Computed values

CdPdF6 (R-3), Li on Cd's site, in the growth that favours it most by r2SCAN with HSE06 band edges (remark: further charges may be stable) => E_f(q = 0, E_F = E_VBM) 1.52 eV, E_f(q = -1, E_F = E_VBM) 2.88 eV